Task: estimate the r2SCAN+U+rVV10 result for C$_4$H$_6$FeO$_6$ (P2$_1$2$_1$2$_1$, orthorhombic).
Answer: formation energy from the elements -0.93 eV per atom

Task: estimate the GGA-PBEsol result for Al$_3$CuY$_2$ (Cm, monoclinic).
Answer: formation energy from the elements -0.47 eV per atom

Q: What does r2SCAN meta-GGA give for SnZn$_5$Y$_2$ (Cmcm, orthorhombic)?
A: The formation energy from the elements is -0.50 eV per atom.

Task: estimate the r2SCAN meta-GGA result for InZn$_3$Sc$_4$ (R$\bar{3}$m, rhombohedral).
Answer: formation energy from the elements -0.44 eV per atom